Simulation summary

* trigonal EuIr2P2 [P3221], Ir-193 Moessbauer spectrometry: r2SCAN average Mössbauer isomer shift (IS) referenced to iridium metal -0.04 mm/s
* rhombohedral La8RhIr4 [R-3m], Ir-193 Moessbauer spectrometry: r2SCAN average Mössbauer isomer shift (IS) referenced to iridium metal 3.59 mm/s
* orthorhombic NiIr3 [Cmmm], Ir-193 Moessbauer spectrometry: r2SCAN average Mössbauer isomer shift (IS) referenced to iridium metal 0.37 mm/s